Calculated properties

the study of doping limits (r2SCAN+rVV10, against HSE06's band edges) predicts that Ag3Hg2In3Te8 in P-4 has an n-type pinning energy below the CBM of 0.033 eV and an EF − EV at the p-type doping limit of 0.18 eV.
the study of doping limits (r2SCAN+rVV10, against HSE06's band edges) predicts that Ag2HgSiTe3S in Cm has an n-type pinning energy below the CBM of 0.46 eV and an EF − EV at the p-type doping limit of 0.04 eV.